Calculated properties

With r2SCAN, we obtain for Ta2Nb4C3As3 (C2/c) a field gradient Vzz (Ta) of 4.10 ×10²¹ V/m², a field gradient's asymmetry (Ta) of 0.25, a quadrupole coupling size (Ta) of 314 MHz and a highest NQR line (Ta) of 66.9 MHz.